Computed values

1. C2N4Nb5W (space group P3m1, trigonal), neutral C vacancy (V_C) (next to 6 Nb), 48-site supercell: hybrid DFT (HSE06) density of states within about 0.4 eV of the Fermi level 0.199 states/eV per atom
2. cesium manganese arsenide CsMnAs (space group P4/nmm, tetragonal), neutral antisite Mn on the As sublattice (Mn_As), 24-site supercell: hybrid DFT (HSE06) spin polarisation near the Fermi level 15.32 %, net spin moment of the cell 5.367 μB, largest spin moment on one atom 4.276 μB
3. magnesium zinc tin oxide Mg3Zn3SnO8 (space group C2/m, monoclinic): DFT (PBEsol) formation energy -1.95 eV/atom
4. sodium copper zirconium chloride NaCu2ZrCl8 (space group P-1, triclinic): r2SCAN+U+rVV10 volume 23.8 Å³/atom
5. Y4Cu2ZnGa intermetallic (space group R-3m, rhombohedral): DFT (r2SCAN) (remark: metallic, and in good metals electrons carry most of the heat) bulk over shear modulus 1.93, longitudinal sound speed 4.52 km/s, transverse sound speed 2.50 km/s, mean sound speed 2.79 km/s, Debye temperature 297 K, minimum lattice thermal conductivity 0.68 W/(m K)
6. Cl2F4PtRb2 (space group I4/mmm, tetragonal): DFT (r2SCAN) energy above hull 27 meV/atom, cohesive energy 3.54 eV/atom, density 4.60 g/cm³, formation energy with spin-orbit coupling -2.077 eV/atom
7. VSi2–Si(111) interface: DFT (r2SCAN) interface energy 1.92 J/m²
8. CaCl6GeMg (space group P42nm, tetragonal): r2SCAN+rVV10 electron mass (in the ab plane) 0.50 m_e
9. AlCl6NS2 (space group P21/m, monoclinic): r2SCAN+rVV10 shifted to the HSE06 gap refractive index at 589 nm (at 36° from a) 1.85, refractive index at 589 nm (along b) 2.07, refractive index at 589 nm (at 28° from c) 2.26
10. Zn2(AsO4)(OH) (space group Pnnm): r2SCANh electronic permittivity 2.98, lowest optical vibration at Γ 44 cm⁻¹, highest vibration at Γ, with the longitudinal shift 3794 cm⁻¹
11. tin oxide Sn5O6 (space group P21/c, monoclinic), hole-type charge carriers: HSE06 + SOC Seebeck coefficient at 900 K (doping 1e+18 per cm³) 708 μV/K, Seebeck coefficient at 900 K (doping 1e+19 per cm³) 510 μV/K, Seebeck coefficient at 900 K (doping 1e+20 per cm³) 313 μV/K, Seebeck coefficient at 900 K (doping 1e+21 per cm³) 126 μV/K
12. Ta24Os5Ir3 intermetallic (space group Im-3, cubic), (100) facet: DFT (r2SCAN) surface energy 3.13 J/m2
13. O0.6Ga0.4 glass, Cl at an interstitial site (Cl_i): hybrid DFT (HSE06) (remark: this method missed its lab check; a learned potential made the glass) standard deviation over sites of the vertical level above valence band (charge 0 to -1) 0.39 eV
14. hafnium titanium telluride HfTi2Te4 (space group C2/m, monoclinic): r2SCAN+rVV10 mean Bader basin volume (Hf) 15.6 Å³, mean Bader basin volume (Ti) 12.1 Å³, mean Bader basin volume (Te) 34.6 Å³
15. ordered ZnGe0.5Si0.5N2 (space group P21, monoclinic), electrons as charge carriers: HSE06 + SOC Seebeck coefficient at 900 K (doping 1e+18 per cm³) -476 μV/K, Seebeck coefficient at 900 K (doping 1e+19 per cm³) -281 μV/K, Seebeck coefficient at 900 K (doping 1e+20 per cm³) -113 μV/K
16. Ca3Pd intermetallic (space group Cmcm, orthorhombic): DFT (r2SCAN) formation energy -0.42 eV/atom
17. strontium cobalt gallium nitride Sr2CoGaN (space group P4/mmm, tetragonal): DFT (r2SCAN) field gradient Vzz (N) -2.93 ×10²¹ V/m², field gradient's asymmetry (N) 0.00, quadrupole coupling size (N) 1.45 MHz, highest NQR line (N) 1.08 MHz
18. Cs2Pd2RbS4Tl (space group Cm, monoclinic): HSEsol (remark: doubtful) hole mass (harmonic mean over directions) 2.572 m_e
19. gold chromium tin selenide AuCrSnSe3 (space group Cmcm, orthorhombic), temperature: 300 K: DFT (r2SCAN) (remark: metallic, and in good metals electrons carry most of the heat; the lattice part leaves out scattering by electrons, so may be too high) lattice thermal conductivity (a) 3.0 W/(m K), lattice thermal conductivity (b) 0.95 W/(m K), lattice thermal conductivity (c) 2.1 W/(m K)
20. ScMg5 (space group Cmmm): DFT (r2SCAN) absorption of a small sphere in water (400 to 700 nm) 14 μm²/μm³, absorption of a small sphere in water (700 to 1350 nm) 3.6 μm²/μm³
21. nickel iridium telluride Ni5IrTe12 (space group C2/m, monoclinic): r2SCAN+rVV10 plasma frequency 2.62 eV, rms Fermi velocity 3.56 ×10⁵ m/s, resistivity times mean free path 29.4 ×10⁻¹⁶ Ω m², lowest plasma frequency 2.12 eV, highest plasma frequency 2.90 eV, resistivity times mean free path along best axis 25.3 ×10⁻¹⁶ Ω m²
22. potassium sodium technetium oxide K3Na2TcO6 (space group C2/m, monoclinic): hybrid DFT (HSE06) theoretical least direct gap 2.81 eV, theoretical band gap with spin-orbit coupling 2.70 eV
23. cadmium chloride (CdCl2) (space group P-3m1, trigonal), Cl vacancy (V_Cl): the study of a defect in DD-RSH-CAM (with r2SCAN+rVV10's lattice and size correction) anion vacancy's donor level below the conduction-band bottom, by DD-RSH-CAM 1.93 eV, defect's acceptor level by DD-RSH-CAM, above the valence-band top 4.86 eV, defect's deepest level by DD-RSH-CAM, from the nearer band edge 1.93 eV
24. Mo2ReS5Te (space group Cm, monoclinic): rVV10 formation energy -0.64 eV/atom
25. Pd9CuBi2 (space group P4/mmm): DFT (PBEsol) density of states within about 0.4 eV of the Fermi level 0.677 states/eV per atom
26. Ca2ZnSn3 intermetallic (space group P63/mmc, hexagonal): DFT (r2SCAN) states at the Fermi level per eV per atom of its element (Ca 3d) 0.12, states at the Fermi level per eV per atom of its element (Zn 3d) 0.001, states at the Fermi level per eV per atom of its element (Sn 5s) 0.017, states at the Fermi level per eV per atom of its element (Sn 5p) 0.052
27. Cd6STe5 (space group C2/m, monoclinic): MACE-MPA-0 (machine-learned potential) lowest optical phonon at the zone centre (negative if imaginary) -43.11 cm⁻¹
28. Cl2CuNi2O6Se2 (space group C2/m, monoclinic): r2SCAN+U+rVV10 electron density of states mass 13 m_e, effective density of conduction states at 300 K 1.2e+21 per cm³, distance to the next conduction band of its spin 1.39 eV, hole mass 2.3 m_e, hole density of states mass 4.1 m_e, effective density of valence states at 300 K 2.1e+20 per cm³
29. potassium sodium beryllium oxide K2Na4Be2O5 (space group P42/mnm, tetragonal), O vacancy (V_O), Wyck. 2a, frac. coords. 0 0 0: r2SCAN with HSE06 band edges (remark: further charges may be stable) zero phonon line (electron capture at charge +2) 2.08 eV, relaxation energy (electron capture at charge +2) 1.14 eV, mean phonon energy (electron capture at charge +2) 48 meV, lower bound on the Huang Rhys factor (electron capture at charge +2) 23.7, classical barrier to nonradiative capture (electron capture at charge +2) 0.19 eV, emission peak if radiative (electron capture at charge +2) 0.94 eV
30. CdMg2S2Se (space group Cmc21, orthorhombic): r2SCAN and r2SCAN+rVV10 (remark: signs depend on the cell's orientation) electrons' part of the Pockels coefficient (r42) 0.54 pm/V, electrons' part of the Pockels coefficient (r23) 0.55 pm/V, electrons' part of the Pockels coefficient (r33) -0.87 pm/V, electrons' part of the Pockels coefficient (r51) 0.48 pm/V, electrons' part of the Pockels coefficient (r13) 0.49 pm/V
31. V2MoSi (space group Ama2): r2SCAN+D3(BJ) (remark: doubtful: it includes the strain energy of another functional's geometry) formation energy -0.55 eV/atom
32. GeNi3P (space group Cm, monoclinic): DFT (r2SCAN) volume 12.1 Å³/atom